Calculations on ScP2S4I (P4/mmm, No. 123) with r2SCAN meta-GGA yield a volume of the conventional unit cell of 196.2 Å³ and a number of formula units Z of 1.
With DFT (PBEsol), we obtain for Ru2Pt2PdMn2Ni (C2/m, No. 12) a volume of the conventional unit cell of 212.9 Å³ and a number of atoms in the cell of 16.
With BEEF-vdW, we obtain for HfNbPtS6 (P3m1, No. 156) a volume of the conventional unit cell of 201.1 Å³ and a number of formula units Z of 1.
Calculations on In3GaSb3As (Pm, No. 6) with DFT (PBEsol) yield a volume of the conventional unit cell of 266.0 Å³, a number of formula units Z of 1 and a volume per atom of 33.25 Å³.
Calculations on Ta2GeSi3 (P4mm) with DFT-LDA yield a volume of the conventional unit cell of 87.54 Å³ and a number of formula units Z of 1.
With r2SCAN meta-GGA, we obtain for ZnCdSn2O6 (R3) a volume of the conventional unit cell (hexagonal axes) of 355.8 Å³, a number of formula units Z of 3 and a volume per atom of 11.86 Å³.
Calculations on ReSiB3As4 (P3m1, No. 156) with r2SCAN meta-GGA yield a volume of the conventional unit cell of 134.5 Å³ and a number of atoms in the cell of 9.
Calculations on ScInZn2Rh2O8 (C2/m, No. 12) with DFT (PBEsol) yield a volume of the conventional unit cell of 320.4 Å³ and a number of formula units Z of 2.
Calculations on tin(IV) oxide (SnO2) (Pnma, No. 62) with SevenNet-l3i5 (machine-learned potential) yield a volume of the conventional unit cell (Z = 4) of 147.0 Å³.
With DFT (PBEsol), we obtain for Ti2Ru2CN (I-4m2, No. 119) a volume of the conventional unit cell of 137.1 Å³ and a number of atoms in the cell of 12.
With rev-vdW-DF2, we obtain for elemental selenium (Se) (C2/m, No. 12) a volume of the conventional unit cell (6 atoms) of 136.0 Å³.
Calculations on Fe2PtCoNi4 (P4/mmm) with DFT (PBEsol) yield a volume of the conventional unit cell of 90.28 Å³ and a number of atoms in the cell of 8.
With CHGNet 0.3.0 (machine-learned potential), we obtain for NaAgF2 (P21/m) a volume of the conventional unit cell (Z = 2) of 114.8 Å³ and a volume per atom of 14.35 Å³.
Calculations on Hf3Zr2RuN6 (P3m1, No. 156) with SOGGA11 yield a volume of the conventional unit cell (12 atoms) of 139.4 Å³ and a volume per atom of 11.62 Å³.
Calculations on ordered KIn0.5Ga0.5Sb (Cm, No. 8) with DFT-LDA yield a volume of the conventional unit cell (12 atoms) of 383.0 Å³.
Calculations on LiNiBC (P4/nmm, No. 129) with r2SCAN meta-GGA yield a volume of the conventional unit cell of 87.49 Å³, a number of formula units Z of 2 and a volume per atom of 10.94 Å³.
With PET-MAD-S 1.6 (machine-learned potential), we obtain for Ta2MoIr (Fm-3m, No. 225) a volume of the conventional unit cell (Z = 4) of 261.9 Å³ and a volume per atom of 16.37 Å³.
With PET-MAD-S 1.6 (machine-learned potential), we obtain for NbWO4 (Cmmm) a volume of the conventional unit cell of 136.3 Å³ and a number of atoms in the cell of 12.
With DFT-LDA, we obtain for WPtS2Se2 (C2/m, No. 12) a volume of the conventional unit cell of 229.0 Å³ and a number of formula units Z of 2.
Calculations on C18H8N4Te2 (C2/m, No. 12) with r2SCAN+D3(BJ)-ATM yield a volume of the conventional unit cell of 704.6 Å³ and a number of formula units Z of 2.
With DFT (PBE), we obtain for aluminium arsenite (AlAsO3) (R-3, No. 148) a volume of the conventional unit cell (hexagonal axes) of 453.0 Å³ and a number of atoms in the cell of 30.
Calculations on BiIrSe2S (Pnma, No. 62) with r2SCAN+rVV10 yield a volume of the conventional unit cell (Z = 4) of 435.2 Å³.
With r2SCAN+rVV10, we obtain for BiAlTeO6 (P-31c) a volume of the conventional unit cell of 222.1 Å³ and a number of formula units Z of 2.
Calculations on TiNb2Si3Ge3 (C2, No. 5) with HSE06 hybrid DFT yield a volume of the conventional unit cell of 270.6 Å³, a number of formula units Z of 2 and a volume per atom of 15.03 Å³.